Calculated properties

Calculations on Y6C3S2 (C2/m) with r²SCAN yield an electrons per atom (filled shells, Y 4d) of 1.9, an electrons per atom (filled shells, C 2p) of 3.4, a band centre from the Fermi level (filled shells, C 2p) of -1.89 eV, an electrons per atom (filled shells, S 3p) of 4.7 and a band centre from the Fermi level (filled shells, S 3p) of -4.66 eV.

Calculations on LiCuNp2O2Se2 (P-4m2) with r²SCAN yield an electrons per atom (filled shells, Cu 3d) of 9.8, a band centre from the valence band top (filled shells, Cu 3d) of -3.00 eV, an electrons per atom (filled shells, Np 6d) of 1.4, a band centre from the valence band top (filled shells, Np 6d) of -4.98 eV, an electrons per atom (filled shells, Np 5f) of 4.2 and a band centre from the valence band top (filled shells, Np 5f) of -0.53 eV.

With r²SCAN, we obtain for La2MgAu4Ge3 (P-4m2) an electrons per atom (filled shells, Ge 4s) of 1.5, a band centre from the Fermi level (filled shells, Ge 4s) of -8.83 eV, an electrons per atom (filled shells, Ge 4p) of 3.2 and a band centre from the Fermi level (filled shells, Ge 4p) of -3.24 eV.

Calculations on Rb2ZrCl4F2 (C2/m) with r2SCAN+rVV10 yield an electrons per atom (filled shells, Rb 4p) of 6.0, a band centre from the valence band top (filled shells, Rb 4p) of -8.23 eV, an electrons per atom (filled shells, Zr 4d) of 1.8, a band centre from the valence band top (filled shells, Zr 4d) of -2.71 eV, an electrons per atom (filled shells, Cl 3p) of 5.5 and a band centre from the valence band top (filled shells, Cl 3p) of -1.13 eV.